First-principles data

At the r2SCAN level, rhombohedral Hf2SnC in R3m, No. 160 shows a bulk modulus of 146 GPa. In the lab, Hf2SnC (MAX 211) shows a bulk modulus of 169 GPa (anvil cell compression). At the r2SCAN level, hexagonal Y2Fe6Co6P7 in P-6, No. 174 shows a bulk modulus of 167 GPa. According to r2SCAN, orthorhombic CaIrAs in Cmcm, No. 63 has a bulk modulus of 110 GPa. At the r2SCAN+U level, tetragonal Mg3Mn2O5 in I4/mmm, No. 139 shows a bulk modulus of 162 GPa.